Computed values

Within GAM, Co<sub>2</sub>Pd<sub>5</sub>Cu (I4/mmm) is found to have a volume of 15 Å³ per atom.